{"compound": "GeOsS", "space_group": "P2₁2₁2₁", "method": "r2SCAN+rVV10", "volume of the unit cell [Å³]": 191.5, "number of formula units Z": 4}
{"compound": "KSbCl6", "space_group": "Fm-3m", "method": "r2SCAN+rVV10", "volume of the unit cell (32 atoms) [Å³]": 1305}
{"compound": "Ge5Si8C", "space_group": "R3m", "method": "r²SCAN", "volume of the unit cell (hexagonal axes, 42 atoms) [Å³]": 824.6}
{"compound": "cubic perovskite NaNbO₃", "method": "SCAN0", "volume of the unit cell (Z = 1) [Å³]": 59.93}
{"compound": "KLiTa₂O₆", "space_group": "R32", "method": "SevenNet-0 (machine-learned potential)", "volume of the unit cell (hexagonal axes, 30 atoms) [Å³]": 371.7}
{"compound": "HfNbW₄Zr₂Si₈", "space_group": "Pm", "method": "PET-OMat-S (machine-learned potential)", "volume of the unit cell (Z = 1) [Å³]": 249.5}
{"compound": "TiRh₃", "space_group": "Pm-3m", "method": "GGA-PBEsol", "volume of the unit cell [Å³]": 54.93, "number of formula units Z": 1}
{"compound": "K₂GaH₅", "space_group": "P4/mmm", "method": "GGA-PBEsol", "remark": "doubtful: two programs disagree under PBEsol", "volume of the unit cell [Å³]": 119.5, "number of atoms in the cell": 8}
{"compound": "MgI₂", "space_group": "P6₃mc", "method": "PET-OMAD-S+D3(BJ) (machine-learned potential)", "volume of the unit cell (6 atoms) [Å³]": 186.3}
{"compound": "RuIr₃", "space_group": "Pm-3m", "method": "GGA-PBE", "volume of the unit cell [Å³]": 57.20, "number of atoms in the cell": 4, "volume per atom [Å³]": 14.30}
{"compound": "CaMg₂Sb₂", "space_group": "P-3m1", "method": "PET-OMAD-S+D3(BJ) (machine-learned potential)", "volume of the unit cell [Å³]": 131.6, "number of atoms in the cell": 5}
{"compound": "ilmenite-type MgGeO₃", "method": "AM05", "volume of the unit cell (hexagonal axes, 30 atoms) [Å³]": 301.8}
{"compound": "BaSr2Ca3Hg4", "space_group": "Pm", "method": "MACE-MPA-0 (machine-learned potential)", "volume of the unit cell [Å³]": 348.1, "number of formula units Z": 1, "volume per atom [Å³]": 34.81}
{"compound": "MgZrIn₂", "space_group": "I4/mmm", "method": "r2SCAN+rVV10", "volume of the unit cell [Å³]": 348.5, "number of formula units Z": 4}
{"compound": "2H-GaP", "method": "GGA-PBE", "volume of the unit cell [Å³]": 83.45, "number of formula units Z": 2, "volume per atom [Å³]": 20.86}
{"compound": "Al₂Te₂ClBr", "space_group": "Cm", "method": "PBEsol+D3(BJ)-ATM", "volume of the unit cell [Å³]": 349.6, "number of atoms in the cell": 12}
{"compound": "orthorhombic perovskite NaCoF₃", "method": "HSE", "remark": "not the ground state", "volume of the unit cell (20 atoms) [Å³]": 238.8}
{"compound": "La₆PdGa₃", "space_group": "Pnnm", "method": "r²SCAN", "volume of the unit cell [Å³]": 582.2, "number of atoms in the cell": 20, "volume per atom [Å³]": 29.11}
{"compound": "Ca₂V₂O₇", "space_group": "C2/m", "method": "PET-OMAD-S (machine-learned potential)", "volume of the unit cell [Å³]": 320.1, "number of atoms in the cell": 22}
{"compound": "Rb2SnO2S", "space_group": "Cmcm", "method": "r²SCAN", "volume of the unit cell [Å³]": 540.7, "number of atoms in the cell": 24}
{"compound": "Ca₂MoAgO₆", "space_group": "C2/m", "method": "r²SCAN", "volume of the unit cell [Å³]": 260.5, "number of formula units Z": 2, "volume per atom [Å³]": 13.02}
{"compound": "Hf₂NiAg", "space_group": "Fm-3m", "method": "r²SCAN", "volume of the unit cell (16 atoms) [Å³]": 283.2}
{"compound": "TaMoIr₁₀", "space_group": "C2/m", "method": "HSE", "volume of the unit cell (Z = 2) [Å³]": 343.6}
{"compound": "3R delafossite YCuO₂", "method": "r2SCAN+U", "volume of the unit cell (hexagonal axes, Z = 3) [Å³]": 184.2}